Simulation summary

CuGa6Sb7Te8Cl24 (space group P-1) by r2SCAN+D4 -> volume of the unit cell 1403 Å³, number of formula units Z 1